Q: What does rigid-ion Morse (force field) give for TiSiO4 (titanium orthosilicate) (P6_3mc, No. 186)?
A: The volume of the unit cell is 240.1 Å³ and the number of formula units Z is 2.

Task: estimate the MACE-MPA-0 (machine-learned potential) result for Nb3W2Mo (P4/mmm).
Answer: volume of the unit cell 102.0 Å³, number of formula units Z 1 and volume per atom 17.00 Å³

Task: estimate the r2SCAN result for Pb4SSe2Te (R3m).
Answer: volume of the unit cell (hexagonal axes) 719.6 Å³, number of atoms in the cell 24 and volume per atom 29.98 Å³

Q: What does r2SCAN give for Cd3BiI3 (Pm, No. 6)?
A: The volume of the unit cell is 302.1 Å³ and the number of formula units Z is 1.